crystal & symmetry & theory & E$_{form}$ [eV per atom] \\
\hline
In2GeSe2 & R3m & r2SCAN+rVV10 & -0.52 \\